Compound, Symmetry, Method, Result
GaIrTiMg, F-43m, r2SCAN, unit cell volume (Z = 4) 238.5 Å³
La2Sr2O5, Cmce, HSE06, unit cell volume (36 atoms) 571.3 Å³